Simulation summary

We ran r²SCAN on Ca3Al2N4 (C2/m) and found that its energy above the hull (EAH) is 32 meV atom⁻¹, its E_coh per atom is 4.93 eV per atom and its ρ_calc is 3.03 g/cm3. In experiments on Ca3Al2N4 (monoclinic, second polymorph), the density is 3.166 g/cm³ (single crystal, calculated from X-ray cell).
We ran GGA-PBEsol on BaInAlGe2 (P3m1) and found that its lowest zone-centre optic mode frequency (negative when imaginary) is 52.11 cm-1.